{"formula": "B2O6SnZn", "sg": "R-3, no. 148", "case": "temperature: 600 K", "xc": "r2SCAN", "frequency at 50% cumulative lattice thermal conductivity for 100 nm grains [1/cm]": 105, "frequency at 90% cumulative lattice thermal conductivity for 100 nm grains [1/cm]": 327}
{"formula": "Au2PtSc", "sg": "P4mm, no. 99", "xc": "r2SCAN", "Sc–Au nearest-neighbor distance [Å]": 2.76, "Pt–Au nearest-neighbor distance [Å]": 2.81, "Sc–Pt nearest-neighbor distance [Å]": 2.81}
{"formula": "Sc6CN2", "sg": "C2/m", "xc": "HSE06", "volume [Å³ per atom]": 16.4}
{"formula": "AgMg3Zn8", "sg": "P3m1, no. 156", "xc": "r2SCAN", "NN Zn–Zn separation [Å]": 2.50, "Ag–Zn nearest-neighbor distance [Å]": 2.96, "Mg–Zn nearest-neighbor distance [Å]": 2.96}
{"formula": "K2GeBr4", "sg": "C2/m", "xc": "r2SCAN", "frequency of the lowest Γ-point optical mode (negative values denote imaginary frequencies) [1/cm]": -71.48, "⟨ε∞⟩": 3.727, "n_avg (long-wavelength limit, mean over directions)": 1.931}
{"formula": "AsCoLiO4", "sg": "Pnma, no. 62", "xc": "r2SCAN+U", "avg. on-site spring constant k of Li [N/m]": 45, "avg. on-site spring constant k of Co [N/m]": 167, "avg. on-site spring constant k of As [N/m]": 783, "avg. on-site spring constant k of O [N/m]": 255}
{"formula": "P21/c La2Si2O7(011) on Fd-3m Si(110)", "xc": "r2SCAN+rVV10", "work of interfacial separation [J/m2]": 0.978, "shortest interfacial contact distance [Å]": 1.71, "interface dipole potential [eV]": -3.02}
{"formula": "InLa2NY", "sg": "P4/mmm, no. 123", "xc": "PET-OMAD-S (machine-learned potential)", "Debye temperature derived from elastic moduli [K]": 254.4}
{"formula": "Ca2CuO8P2", "sg": "C2/m, no. 12", "xc": "r2SCAN", "electron effective mass along the b axis [m_0]": 5.7, "electron effective mass in a direction tilted 2 degrees from the a axis [m_0]": 10}
{"formula": "AgAu8", "sg": "I4/mmm, no. 139", "case": "uniaxially strained by -1% along [110]", "xc": "r2SCAN", "remark": "doubtful: the k-mesh, or the interpolation on it, may be too coarse", "a [Å]": 10.43, "c-axis lattice parameter [Å]": 2.912, "average nearest-neighbor distance ⟨dNN⟩ [Å]": 2.838, "shortest center-to-vertex distance in the Au coordination polyhedron [Å]": 2.835, "maximum distance from Au to its first-shell neighbors [Å]": 2.912, "average transverse strain [%]": 0.284}
{"formula": "SrRu4Sb12", "sg": "Im-3", "xc": "r2SCAN", "compression modulus [GPa]": 101}
{"formula": "O6PbSn2Sr", "sg": "R3, no. 146", "xc": "optB88-vdW", "directional harmonic mean hole mass ⟨1/mh*⟩⁻¹ [m_0]": 1.638}
{"formula": "C9H13NO3", "sg": "P-1", "xc": "r2SCAN + SOC", "spin splitting of the valence band [meV]": 0.00, "VB spin-splitting coefficient α [eV Å]": 0.00, "spin splitting of the conduction band [meV]": 0.00, "linear spin-splitting coefficient of the conduction band [eV Å]": 0.00}
{"formula": "CuZrF6·4H2O", "sg": "P2_1/c, no. 14", "xc": "r2SCAN+rVV10", "rms displacement of O along the a axis at 298 K [Å]": 0.153, "rms displacement u_rms of O along [010] at T = 298 K [Å]": 0.132, "rms displacement of O along c at 298 K [Å]": 0.145, "rms displacement of H along the a axis at 298 K [Å]": 0.218, "rms displacement u_rms of H along [010] at T = 298 K [Å]": 0.185, "rms displacement of H along c at 298 K [Å]": 0.182}
{"formula": "CuO9Se3", "sg": "Cc, no. 9", "xc": "r2SCAN", "electron DOS effective mass [m_0]": 4.1, "effective density of states at the conduction band edge at 300 K [cm⁻³]": 2.1e+20, "splitting between the lowest CB and the next like-spin CB [eV]": 0.00, "energy distance to the bottom of the conduction band of opposite spin [eV]": 1.18, "hole eff. mass [m_0]": 14, "hole DOS effective mass [m_0]": 8.7}
{"formula": "LiNb10O18", "sg": "P2_1/c, no. 14", "case": "neutral vacant lithium site, Li-rich chemical potentials", "xc": "r2SCAN", "remark": "Another defect let the crystal relax to a form that is 18 meV per atom lower, so the crystal is unstable at 0 K, and these numbers are for the undistorted form", "formation energy before relaxation [eV]": 1.25, "net moment change [Bohr magnetons]": 0.0}
{"formula": "CoMoTi2", "sg": "P4/mmm, no. 123", "xc": "r2SCAN", "g(EF) [per eV per atom]": 0.68}
{"formula": "Cr8Hf3Ti", "sg": "P3m1, no. 156", "xc": "r2SCAN", "ωp [eV]": 2.57, "root-mean-square Fermi velocity [×10⁵ m/s]": 2.66, "interconnect figure of merit ρλ [×10⁻¹⁶ Ω m²]": 20.6, "smallest intraband plasma frequency [eV]": 2.43, "maximum plasma frequency [eV]": 2.83, "product of resistivity and electron mean free path along the most favourable axis [×10⁻¹⁶ Ω m²]": 18.8}
{"formula": "Cl6IrTl", "sg": "C2, no. 5", "xc": "HSE06", "calculated bandgap [eV]": 2.17}
{"formula": "HgCd4S5", "sg": "R3m", "xc": "HSE06 + SOC", "Seebeck coefficient S of the undoped material at 900 K [μV/K]": -634}
{"formula": "CaO3Pt", "sg": "Cmcm, no. 63", "case": "temperature: 600 K", "xc": "r2SCAN", "frequency at 50% cumulative lattice thermal conductivity for 100 nm grains [1/cm]": 130, "frequency at 90% cumulative lattice thermal conductivity for 100 nm grains [1/cm]": 374}
{"formula": "C2NbTh", "sg": "R-3m, no. 166", "xc": "r2SCAN", "mass per unit volume [g/cc]": 9.95, "cohesive energy (E_coh) [eV atom⁻¹]": 7.32, "density of states at the Fermi level [per eV per atom]": 0.361}
{"formula": "Cu2GeTeSe2", "sg": "Imm2", "xc": "r2SCAN", "imaginary part of the interband dielectric function at 3 eV": 9.8, "imaginary part of the interband dielectric function at 5 eV": 6.8}
{"formula": "Zr6FeAl2 on AlGaN2(0001)", "xc": "r2SCAN with HSE06 band edges", "remark": "this method failed its lab check", "Ec − EF at the interface [eV]": 1.24, "EF − Ev at the interface [eV]": 2.94}
{"formula": "Ni2PdZn3", "sg": "P4/mmm, no. 123", "xc": "r2SCAN", "imaginary part of the interband dielectric function at 3 eV": 8.6, "imaginary part of the interband dielectric function at 5 eV": 6.8}
{"formula": "SrCu3O4", "sg": "P4/mmm", "case": "(001) surface, ending in Sr over Cu3O4", "xc": "r2SCAN", "E_vac − EF [eV]": 2.19}
{"formula": "BaNiRhSb2", "sg": "I-4m2, no. 119", "xc": "r2SCAN", "Ba 5d PDOS at EF (states/eV/Ba atom)": 0.62, "Ni 3d PDOS at EF (states/eV/Ni atom)": 0.96, "Rh 4d PDOS at EF (states/eV/Rh atom)": 0.88, "Sb 5s PDOS at EF (states/eV/Sb atom)": 0.047, "Sb 5p PDOS at EF (states/eV/Sb atom)": 0.48}
{"formula": "MgPd6Zn5", "sg": "Cmmm, no. 65", "xc": "r2SCAN", "σ_abs/V for a small spherical nanoparticle in water at λ = 400–700 nm [μm²/μm³]": 26, "σ_abs/V for a small spherical nanoparticle in water at λ = 700–1350 nm [μm²/μm³]": 4.8}
{"formula": "CuNpCl6", "sg": "C2/m", "xc": "r2SCAN+U+rVV10", "enthalpy of formation [eV atom⁻¹]": -1.56}
{"formula": "CaY2Cu9", "sg": "R-3m", "xc": "r2SCAN", "imaginary part of the interband dielectric function at 3 eV": 7.9, "imaginary part of the interband dielectric function at 5 eV": 5.7}
{"formula": "Rb2MoS4", "sg": "Pnma", "case": "(101) surface, ending in 2 S over Rb, from the bulk band edges", "xc": "HSE06", "surface IP [eV]": 5.95}
{"formula": "Ta5Ge3B", "sg": "P63/mcm", "case": "(21-30) surface", "xc": "r2SCAN", "E_vac − EF [eV]": 4.53}